formula & symmetry & theory & result \\
\hline
MnVO3F & Cmcm & PBE+U & volume of the unit cell (Z = 4) 274.8 Å³ \\
cuprite-type disilver oxide & - & rSCAN & volume of the unit cell 107.2 Å³; number of formula units Z 2; volume per atom 17.87 Å³ \\
MnRh6In5 & Cmmm & PET-OMat-S (machine-learned potential) & volume of the unit cell 396.1 Å³; number of formula units Z 2; volume per atom 16.50 Å³ \\
Y2In2SeS5 & P1 & DFT (PBEsol) & volume of the unit cell (10 atoms) 239.7 Å³ \\